Simulation summary

Boltzmann equation in r2SCAN+U gives KNaNi2O4 in P1 (temperature: 300) (remark: without scattering by spins) an average κ_lat (r2SCAN+U, 300 K) of 2.39 W/(m K), a smallest principal value of the lattice thermal conductivity tensor at 300 K from the Boltzmann transport equation with r²SCAN+U of 0.86 W/(m K) and a lattice thermal conductivity anisotropy κ_max/κ_min at 300 K (r2SCAN+U, BTE) of 5.64.